DFT results

crystal & space group & method & cell volume per atom [Å^3/atom] \\
\hline
MnBiO₃ & R3m & DFT-PBEsol & 12.3 \\
NiCs₂F₅ & P4/mmm & PET-OMat-S (machine-learned potential) & 21.8 \\